PBEsol gives MgPtGe (Pnma) (wavelength: 633, thickness: 10) a smallest eigenvalue of the plasma frequency tensor of 4.28 eV, a ratio of the second-largest to the largest principal plasma energy of 0.86, an optical reflectance for 633 nm light of 73 %, a localized surface plasmon resonance quality factor −ε_1/ε_2 at 633 nm of 1.15, a lightness in CIE L*a*b* colour space of 84 and a CIE a* of 0.00.

PBEsol predicts that rock-salt TiN (Fm-3m) (at 1.5 GPa) has an intrinsic resistivity at 300 K of 13.9 micro-ohm cm. In experiments on TiN (fcc, Fm-3m) at ambient pressure, the resistivity is 21.7 μΩ cm (293 K).